Computed values

| Crystal | Symmetry | System | Theory | Calculated band gap [eV] |
|---|---|---|---|---|
| Co3Ga2Al2 | R-3m | (0001) surface, 6.4 Å film | HISS | 0.00 |